Simulation summary

When Al2ZnAu3 (P4/mmm, #123) is calculated with HISS, the atomic volume is 15.9 Å³/atom.
We ran r2SCAN meta-GGA on Sr3NiGa10 (Pmmm) and found that its atomic volume is 21.1 Å³/atom.